- tetragonal MgRuBi in P4/nmm, no. 129: DFT (r2SCAN) imaginary part of the interband dielectric function at 3 eV 8.8, imaginary part of the interband dielectric function at 5 eV 8.6
- tetragonal V2AuSn in I4/mmm, no. 139: DFT (r2SCAN) imaginary part of the interband dielectric function at 3 eV 18, imaginary part of the interband dielectric function at 5 eV 11
- tetragonal CaPt2Al2 (001) in I4/mmm, no. 139, terminated by half a plane of Ca, with Pt beneath: DFT (r2SCAN) work function 2.7 eV
- tetragonal MgGaAlSe4 in I-4, no. 82: r2SCAN with spin–orbit coupling spin splitting of the valence band 0.00 meV, conduction-band spin splitting Δ_c 0.00 meV
- orthorhombic MnSn3Te4 in Cmmm, no. 65: r2SCAN+rVV10 D(E_F) with spin-orbit interaction 0.006 per eV per atom
- rhombohedral CaHfSb2 in R3m, no. 160, constrained to the CaTiSb2 lattice: DFT-PBEsol wavenumber of the lowest-lying optical phonon at the Brillouin zone centre (negative if imaginary) 122.5 cm⁻¹
- cubic NaSbF6 (110) in Fm-3m, no. 225: DFT (r2SCAN) surface energy per unit area 0.2 J/m^2
- rhombohedral Ga5N3As2 in R3m, no. 160, (10-10) in-plane biaxial strain of -2%: DFT-PBEsol V/N 15 Å³/atom